Computed values

Compound  Symmetry  Functional  Volume of the unit cell (Z = 1) [Å³]
RuIn$_2$  P4/mmm  r²SCAN  63.15